Computed values

Compound	Space group	System	Functional	Result
Zr2Ag2Zn15 intermetallic	R-3m	-	r2SCAN meta-GGA	absorption cross section per unit volume of a small sphere in water from 400 to 700 nm 11 μm²/μm³; absorption cross section per unit volume of a small sphere in water from 700 to 1350 nm 5.2 μm²/μm³
Mn2FeGa	P4/mmm	-	r2SCAN meta-GGA	B0 98 GPa
Ag2HgGeSe2S2	C2	temperature: 300	self-consistent phonons (a learned potential corrected by r2SCAN, on DFT's structure as the potential relaxed it when warm)	static ω_min in the supercell (SCPH, r2SCAN-corrected ML potential, T = 300 K) 15 cm-1; lowest static phonon frequency among unit-cell-doubling modes at room temperature from SCPH using an r²SCAN-corrected interatomic potential 15 cm-1; static SCPH frequency of the lowest zone-center optical mode at room temperature using an r2SCAN-corrected MLIP 22 cm-1; lowest optical phonon frequency at q = 0 in the static limit, if the mode is polar, at room temperature from SCPH with a machine-learned potential corrected to r2SCAN 22 cm-1; degree of anharmonicity at room temperature with zero-point vibrations included (SCPH, ML potential corrected to r2SCAN) 0.34; SCPH atomic volume at room temperature using an r2SCAN-corrected potential 24.81 Å^3/atom
MgAu2(SO4)4	Fdd2	-	r2SCAN meta-GGA	hole Fröhlich parameter αh 6.29; mean polar LO phonon energy 64 meV